Crystal; Space group; System; Functional; Remark; Result; experimental value
Co₂Ir; C2/m; -; r2SCAN meta-GGA; -; "3d-projected electron count per Co site in the occupied bands 7.7; mean energy of the filled cobalt 3d states measured from the Fermi level -2.85 eV; 5d-projected electron count per Ir site in the occupied bands 8.0; mean energy of the filled iridium 5d states measured from the Fermi level -3.56 eV"; -
β-Ti3Au; Pm-3n; -; BEEF-vdW; -; formation energy -0.3 eV atom⁻¹; -
CrZr3S8; R-3m; at 600 K; r2SCAN+rVV10; -; "median phonon group velocity (heat-carrying modes, κ_max direction) 2.9 km/s; median relaxation time τ of the heat carriers in the direction of maximum thermal conductivity 8.2 ps"; -
InSe₂Sn; R3̄m; -; r2SCAN+rVV10; -; "electric field gradient V_zz at In 0.08 ×10²¹ V/m²; electric field gradient asymmetry η at the indium nucleus 0.00; In NQCC (absolute value) 1.54 MHz; In NQR frequency ν_NQR (highest line) 0.256 MHz; electric field gradient V_zz at Se 1.07 ×10²¹ V/m²; electric field gradient asymmetry η at the selenium nucleus 0.00"; -
CrMo₅Si₂; P4̄m2; -; r2SCAN meta-GGA; -; "electric field gradient V_zz at Cr -0.18 ×10²¹ V/m²; electric field gradient asymmetry η at the chromium nucleus 0.00; Cr NQCC (absolute value) 0.644 MHz; Cr NQR frequency ν_NQR (highest line) 0.322 MHz; electric field gradient V_zz at Si 0.82 ×10²¹ V/m²; electric field gradient asymmetry η at the silicon nucleus 0.72"; -
Cl₁₂H₂Pb₅; P1̄; -; r2SCAN+rVV10; -; "E above hull 65 meV/atom; cohesive energy 3.11 eV atom⁻¹; ρ 4.90 g/cm3; ΔH_f (incl. SOC) -1.139 eV atom⁻¹"; -
Li4Bi2Al2Se3S5; P1; -; r2SCAN meta-GGA; -; electron band mass 0.54 m0; -
F₆GaLiMg; P4₂nm; -; r2SCAN meta-GGA; -; "electric field gradient V_zz at Li -0.049 ×10²¹ V/m²; electric field gradient asymmetry η at the lithium nucleus 0.98; Li NQCC (absolute value) 0.047 MHz; Li NQR frequency ν_NQR (highest line) 0.027 MHz; electric field gradient V_zz at Mg 0.53 ×10²¹ V/m²; electric field gradient asymmetry η at the magnesium nucleus 0.30"; -
O₈Sr₂Ti₃; Cmm2; -; r2SCANh; -; theoretical band gap 2.9 eV; -
Mn₃V₂; I4/mmm; -; r2SCAN meta-GGA; -; "rigidity modulus 79.9 GPa; modulus of elasticity 188 GPa; Poisson ratio (ν) 0.18; ρ 6.45 g/cm3; bulk modulus 96.5 GPa; universal anisotropic index 0.12"; -
largely disordered AlZr gate electrode on a-ZrO₂, with 7 O/nm² at the interface; -; -; r2SCAN meta-GGA; a learned potential made the glass; Φ_m,vac (separated metal slab) 3.725 eV; -
Immm Na2PtO2(001) on F-43m CdTe(110); -; -; r2SCAN+rVV10; -; "work of separation per unit area 0.552 J m⁻²; smallest cross-interface atomic separation 2.31 Å; interfacial dipole -2.06 eV"; -
chalcopyrite InLiSe₂; I4̄2d; light: 450, lifetime: 1, gap: HSE06, bands: semilocal; AMSET (on r2SCAN's bands); -; "electron drift mobility in the PV cell 115.8 cm2/V·s; hole mobility in the cell 16.5 cm2/V·s"; -
R-3c Ga2O3(0001) on P63/mmc WSe2(0001); -; -; r2SCAN+rVV10; -; "work of separation per unit area 0.440 J m⁻²; smallest cross-interface atomic separation 2.86 Å; interfacial dipole 0.761 eV"; -
Ga₂MgRh₃; P3̄m1; -; r2SCAN meta-GGA; -; "elastic constant C11 316 GPa; elastic constant C12 127 GPa; elastic constant C13 117 GPa; elastic constant C33 322 GPa; elastic constant C44 91.1 GPa; elastic constant C14 -3.9 GPa"; -
cubic Laves phase HfZn₂; -; -; r2SCAN meta-GGA; -; Fermi-level density of states 0.45 per eV per atom; -
B₂Mn; R3̄m; -; r2SCAN meta-GGA; -; "ρ 5.33 g/cm3; signed distance to the hull of all other phases (positive above) 80 meV/atom; cohesive energy 5.46 eV atom⁻¹; density of states at the Fermi energy 0.30 per eV per atom"; B2Mn (hexagonal, P6/mmm): density 5.34 g/cm³ (theoretical density from lattice)
MgSi2B12; Pnma; In on Si's site, site 4c at 0.08 0.25 0.87; HSE06 hybrid DFT; -; "(+/0) thermodynamic transition level above the valence band edge 0.69 eV; (+/0) thermodynamic transition level below the conduction band edge 1.95 eV; (0/−) thermodynamic transition level above the valence band edge 1.34 eV; (0/−) thermodynamic transition level below the conduction band edge 1.30 eV"; -
LiO₄PSr; P6₁; -; r2SCAN meta-GGA; -; "maximum longitudinal piezoelectric coefficient e_33* 0.26 C/m²; maximum longitudinal piezoelectric strain coefficient 2.1 pC/N; max. shear d coefficient 2.3 pC/N; magnitude of the hydrostatic piezoelectric strain constant 1.6 pC/N; highest longitudinal piezoelectric coefficient g 31.1 mV m/N; highest thickness coupling coefficient k_t² 0.7 %"; -
Cu₂PdY₈; C2/m; -; r2SCAN meta-GGA; -; "elastic constant C44 31.3 GPa; elastic constant C55 8.4 GPa; elastic constant C66 34.2 GPa; elastic constant C15 0.9 GPa; elastic constant C25 -1.3 GPa; elastic constant C35 -8.2 GPa"; -
OPbYb₃; Pm3̄m; -; r2SCAN+SOC; "The undoped crystal's own electrons and holes change the coefficient by 10 μV/K or more up to 10²¹ per cm³ at 300 K, up to 10²¹ at 600 K and up to 10²¹ at 900 K, and the second set's often at heavier doping and lower temperature too. Those values, of which some even have their sign reversed, hang on the overlap, and on giving electrons and holes the same relaxation time. r2SCAN can close a real gap; The holes are so heavy that they may hop rather than move in bands, which the calculation assumes"; "number density of carriers of each sign without doping at 300 K 8.2e+20 cm⁻³; number density of carriers of each sign without doping at 600 K 1.6e+21 cm⁻³; number density of carriers of each sign without doping at 900 K 2.5e+21 cm⁻³"; -
LiPbBiCl6; P-31c; -; r2SCAN+rVV10; -; "electric field gradient V_zz at Bi 3.07 ×10²¹ V/m²; electric field gradient asymmetry η at the bismuth nucleus 0.00; Bi NQCC (absolute value) 31.3 MHz; Bi NQR frequency ν_NQR (highest line) 5.22 MHz; electric field gradient V_zz at Cl 9.36 ×10²¹ V/m²; electric field gradient asymmetry η at the chlorine nucleus 0.75"; -
BeS₄Zn₃; R3m; electron transport; HSE06+SOC; -; "thermoelectric power (TEP) at 900 K with doping of 1e+19 per cubic centimetre -327 μV K⁻¹; thermoelectric power (TEP) at 900 K with doping of 1e+20 per cubic centimetre -188 μV K⁻¹"; -
PbSiGe6; I-4; -; WC; -; density of states within about 0.2 eV of the Fermi energy 0.028 states/eV per atom; -
AlLaSc₂; P4/mmm; -; r2SCAN meta-GGA; -; ρ 4.26 g/cm3; -
HfInMgZr; P4/nmm; -; r2SCAN meta-GGA; -; "intraband plasma frequency 2.82 eV; √⟨v_F²⟩ 3.16 ×10⁵ m/s; product of electrical resistivity ρ and carrier mean free path λ 20.6 ×10⁻¹⁶ Ω m²; min. plasma freq. 2.63 eV; Drude plasma energy (maximum over directions) 2.91 eV; product of bulk resistivity and mean free path (ρ_0λ) along the optimal axis 20.1 ×10⁻¹⁶ Ω m²"; -
I₄LaNa; P2/m; -; r2SCAN+rVV10; -; "E above hull 57 meV/atom; cohesive energy 3.48 eV atom⁻¹; ρ 4.42 g/cm3; ΔH_f (incl. SOC) -1.600 eV atom⁻¹"; -
In2GaNSb2; P3m1; (11-20) surface, 4.1 Å film; sX-LDA; doubtful: this k-mesh is coarse for a metal; surface electron affinity 3.9 eV; -
In₂O₅P; P1̄; F_O, site 2i at 0.26 0.99 0.04; r2SCAN with HSE06 band edges; -; "(+/0) thermodynamic transition level above the valence band edge 3.29 eV; (+/0) thermodynamic transition level below the conduction band edge 0.06 eV"; -
GaMg₂Rh₄Si; P4/mmm; -; r2SCAN meta-GGA; -; "rigidity modulus 97.8 GPa; modulus of elasticity 250 GPa; Poisson ratio (ν) 0.28; ρ 8.58 g/cm3; bulk modulus 187 GPa; universal anisotropic index 0.01"; -
AgIrY₂; Fm3̄m; 193Ir Mössbauer spectroscopy; r2SCAN meta-GGA; -; "Ir IS vs. Ir metal 1.79 mm/s; Ir Mössbauer ΔE_Q 0.00 mm/s"; -
Sc3ZrIr4BiSb3; P-43m; (221) surface; r2SCAN meta-GGA; -; specific surface energy 1.4 J m⁻²; -